- BaSb2B2O7 [No. 155], T/K = 300: r²SCAN median heat-carrier speed 2.2 km/s